Calculated properties

AlV2Re in Fm-3m was studied in LDA, where its volume of the unit cell (16 atoms) equals 213.5 Å³.